At the DFT-r2SCAN level, AuSr (No. 63) (remark: metallic, and in good metals electrons carry most of the heat) shows a ratio of bulk to shear moduli (K/G) of 2.24, a longitudinal speed of sound of 2.92 km s⁻¹, a vt of 1.54 km s⁻¹, a Debye sound velocity vD of 1.73 km s⁻¹, a θD of 166 K and a theoretical minimum κL of 0.35 W m-1 K-1.
At the HSE06 with spin–orbit coupling level, InSb2Se (No. 12) shows an undoped σ/τ along the least conducting axis at 300 K of 0.029 ×10¹⁸ per Ω m s, an undoped σ/τ along the least conducting axis at 600 K of 0.35 ×10¹⁸ per Ω m s and an undoped σ/τ along the least conducting axis at 900 K of 1.0 ×10¹⁸ per Ω m s.
At the DFT-r2SCAN level, hcp Au (P63/mmc) shows an E_f of 0.0 eV per atom.
At the r²SCAN+rVV10 level, a Ni3S2(10-11) (R32)/Si3Ge(110) (P-4m2) [diamond structure (100)] junction shows a closest atomic contact across the interface of 2.28 angstrom and an interface dipole of -0.04 eV.
According to r²SCAN+rVV10, AlTlTe2 (No. 140) has a m* of holes parallel to the (001) plane of 0.36 mₑ and a hole effective mass along c of 4.3 mₑ.
At the DFT-r2SCAN level, K2Ti(IO3)6 (R-3) shows an E_f of -0.9 eV per atom.
According to r²SCAN+U shifted to the HSE06 gap, Cu2Ti3WP6O24 (No. 1) has a calculated E_onset − Eg of 0.06 eV, a direct optical absorption onset E_onset at 10 μm⁻¹ of 2.02 eV, an α_direct at λ = 589 nm of 10 per μm and an ideal PCE at 0.5 μm absorber thickness (direct transitions only) of 27.3 %.
At the DFT-r2SCAN level, the (10-10) In3P2As surface (No. 186) (film 10.9 angstroms in thickness) shows a conduction band minimum below the vacuum level of 4.1 eV.